Computed values

YRhGe2 (R-3m); r2SCAN; number of 4p electrons per germanium atom in filled states 2.8; normalized first moment of the occupied Ge 4p projected density of states about EF -3.37 eV
Mn2V3O8 (C2/m); r²SCAN+U shifted to the HSE06 gap; computed offset of the absorption onset above the band gap 0.15 eV; direct optical absorption onset E_onset at 10 μm⁻¹ 2.74 eV; α_dir(589 nm) 0.00 per μm; ideal solar cell efficiency for a 0.5 μm thick absorber with direct absorption only 12.9 %